Simulation summary

1. Fe3Sn4 intermetallic (space group C2/m): r2SCAN unit-cell volume (Z = 2) 266.7 Å³, volume per atom 19.05 Å³
2. ZnTiIr2 (space group Fm-3m): r2SCAN unit-cell volume (Z = 4) 224.8 Å³, volume per atom 14.05 Å³
3. NiTi3Sn2(PO4)6 (space group R3): r2SCAN+U unit-cell volume (hexagonal axes) 1400 Å³, number of atoms in the cell 108
4. titanium tungsten antimonide TiW5Sb2 (space group P-4m2): optB86b-vdW unit-cell volume (8 atoms) 133.0 Å³